Crystal & Symmetry & Functional & Result \\
\hline
Tl$_{2}$Ge$_{2}$O$_{7}$ & P4$_{1}$2$_{1}$2, no. 92 & r2SCAN & magnetic moment 0.00 μB/formula unit \\
Cd$_{3}$MnO$_{4}$ & Cmmm, no. 65 & r2SCAN+U & total magnetization per formula unit 0.00 μ_B \\